Compound, Symmetry, Method, Result
trigonal ordered Mg₀.₂Zn₀.₈Se, "P3m1, no. 156", r²SCAN, effective LO phonon energy ħω_LO 32 meV
monoclinic CuGaTiTe₃, "P2₁/m, no. 11", r2SCAN+rVV10, mean atomic volume 24.6 Å3/atom